First-principles data

## AsNO in P32, trigonal, constrained to the PNO lattice
r2SCAN+D3(BJ) results
average ε∞: 4.332
static refractive index n(0) averaged over directions: 2.081
extraordinary minus ordinary refractive index: 0.038

## Zn2GeSiP4 in I-4
r2SCAN+D3(BJ)-ATM results
average ε∞: 9.990
static refractive index n(0) averaged over directions: 3.161

## KNaPbHgCl6 in R3
DFT-PBEsol results
average ε∞: 3.898
static refractive index n(0) averaged over directions: 1.974

## ordered Ba0.25Sr0.75S in Cmmm, orthorhombic
DFT-PBEsol results
average ε∞: 4.907
static refractive index n(0) averaged over directions: 2.215

## TiSrO3 in Pnma, orthorhombic, constrained to the CaTiO3 lattice
DFT-PBEsol results
average ε∞: 6.232
static refractive index n(0) averaged over directions: 2.496
measured: unstrained TiSrO3 (Pm-3m): electronic permittivity 6.2 (from n squared); unstrained TiSrO3 (cubic, Pm-3m): refractive index 2.409 (at 589 nm, synthetic)

## ZnCd2BeSe4 in R3m, rhombohedral
DFT-PBEsol results
remark: doubtful
average ε∞: 7.375
static refractive index n(0) averaged over directions: 2.716

## La2MgSiO6 in R-3, rhombohedral
EV93 results
average ε∞: 4.642
static refractive index n(0) averaged over directions: 2.155
extraordinary minus ordinary refractive index: -0.017

## TlLiKP in R3m, rhombohedral
DFT-PBEsol results
remark: doubtful
average ε∞: 9.685
static refractive index n(0) averaged over directions: 3.112